Calculated properties

As3HSr5 (10-11) surface [P6_3/mcm, hexagonal], terminated by half a plane of Sr2H, with As beneath, from the bulk band edges / r2SCAN+rVV10 / surface ionisation energy 2.9 eV
CdSb2 (100) surface [I4_122, tetragonal], Sb-terminated, with 2 Cd beneath, from the bulk band edges / hybrid DFT (HSE06) / surface ionisation energy 5.2 eV
CdCu2GeSSe3 (010) surface [Cm, monoclinic], film 12.0 angstroms in thickness / HSEsol / surface ionisation energy 6.0 eV
Ca2Ge3O8 (110) surface [C2/m, monoclinic], O-terminated, with O and CaGe beneath, from the bulk band edges / DFT (r2SCAN) / surface ionisation energy 7.2 eV
ordered Ga0.4Al0.6P0.2As0.8 (11-20) surface [R3m, rhombohedral], film 6.0 angstroms in thickness / SCAN+rVV10 / surface ionisation energy 5.6 eV
Cs4O4Sn (021) surface [C2/c, monoclinic] / DFT (r2SCAN) / surface ionisation energy 3.0 eV
AgScO2 [P63/mmc], (10-10) surface / DFT (r2SCAN) / surface ionisation energy 5.5 eV
Al2O9V4 (100) surface [C2/c, monoclinic], Al2O3-terminated, with O beneath, from the bulk band edges / r2SCAN+U / surface ionisation energy 5.8 eV
cubic perovskite strontium hafnium oxide (210) surface, HfO2-terminated, with SrO beneath, from the bulk band edges / DFT (r2SCAN) / surface ionisation energy 5.5 eV
Ba2N8Si5 (001) surface [Pmn2_1, orthorhombic], Si-terminated, with Ba beneath, from the bulk band edges / DFT (r2SCAN) / surface ionisation energy 3.5 eV
Cu2S2Se2SiZn (001) surface [C2, monoclinic], terminated by half a plane of Zn, with Se beneath, from the bulk band edges / DFT (r2SCAN) / surface ionisation energy 5.2 eV
MgZnSi2O6 [C2/c], (001) surface, 9.9 Å film / r2SCAN+D3(BJ) / surface ionisation energy 6.8 eV
H2Mn3O16P4Sr2 (10-1) surface [P2_1/c, monoclinic], O-terminated, with O and Sr beneath, from the bulk band edges / r2SCAN+U / surface ionisation energy 6.5 eV
BaBi2O4 (201) surface [C2/m, monoclinic], Bi-terminated, with O beneath, from the bulk band edges / hybrid DFT (HSE06) / surface ionisation energy 5.0 eV
Ge2P6Sr5 (010) surface [Pbam, orthorhombic], Sr-terminated, with P beneath, from the bulk band edges / r2SCAN+rVV10 / surface ionisation energy 2.1 eV
Na2PtS2 [Immm], (010) surface, 9.9 Å film / hybrid DFT (HSE06) / surface ionisation energy 5.4 eV
Sr3MoO6 [R-3], (21-34) surface / DFT (r2SCAN) / surface ionisation energy 4.0 eV
At2Pb [P6_3mc, hexagonal], 2D slab, thickness of 4 layers / SCAN / surface ionisation energy 5.9 eV
BrLiO2Po (001) surface [P2_1/m, monoclinic], film 7.2 angstroms in thickness / r2SCAN+D3(BJ)-ATM / surface ionisation energy 6.0 eV
Bi3InS6 (110) surface [Cmc2_1, orthorhombic], S-terminated, with Bi beneath, from the bulk band edges / r2SCAN+rVV10 / surface ionisation energy 6.1 eV
Sc2Se2Te (011) surface [Immm, orthorhombic] / r2SCAN+rVV10 / surface ionisation energy 5.8 eV
Mn5O8 (100) surface [C2/m, monoclinic], Mn-terminated, with 4 O beneath, from the bulk band edges / r2SCAN+U / surface ionisation energy 4.8 eV
Y2VO5 [C2/c], (110) surface, ending in O over VO, from the bulk band edges / r2SCAN+U / surface ionisation energy 4.5 eV
CsAuCl4 [C2/c], (001) surface, ending in half a plane of Cs over Cl, from the bulk band edges / r2SCAN+rVV10 / surface ionisation energy 6.4 eV